DFT results

formula, symmetry, system, method, remark, result
HfFeSbO6, P4_2nm, -, r²SCAN+U, -, Curie Weiss temperature -40 K
Mn4N, Pm-3m, +3% isotropic strain within the (110) plane, DFT-HSE06, -, calculated band gap 0.00 eV
(001) Gd2SrO4 surface, Pnma, "terminated by O over O and Sr, from the bulk band edges", DFT-HSE06, -, surface electron affinity 1.14 eV
glassy Hf0.89Ba0.11O1.89, -, -, r²SCAN+rVV10, a learned potential made the glass, mean Born charge (Ba) 2.87 e; mean Born charge (Hf) 4.83 e; mean Born charge (O) -2.44 e
Ga2W5Hf, P-4m2, -, DFT-r2SCAN, -, lowest optical phonon at the zone centre (negative if imaginary) 72.94 cm⁻¹
Cr3W2Si, R-3m, -, DFT-r2SCAN, -, states at the Fermi level per eV per atom of its element (W 5d) 0.76; states at the Fermi level per eV per atom of its element (Cr 3d) 0.98; states at the Fermi level per eV per atom of its element (Si 3p) 0.12
ordered Ge0.125Si0.875O2, P3_121, -, DFT-r2SCAN, -, mean linear thermal expansion (1300 K) 9.7 ppm/K
NbScMg2O6, R3, holes, HSE06 + SOC, -, highest power factor over relaxation time (300 K) 16 ×10¹⁰ W/(m K² s); highest power factor over relaxation time (600 K) 28 ×10¹⁰ W/(m K² s); highest power factor over relaxation time (900 K) 29 ×10¹⁰ W/(m K² s)